Calculations on Cs2Cu3F8 (C2/m) with r²SCAN yield a nearest-neighbour bond length d(Cu–F) of 1.88 Å and a nearest-neighbour bond length d(Cs–F) of 2.86 Å.
Calculations on Ag2GaS3 (Imm2) with r²SCAN yield a nearest-neighbour bond length d(Ga–S) of 2.26 Å and a nearest-neighbour bond length d(Ag–S) of 2.46 Å.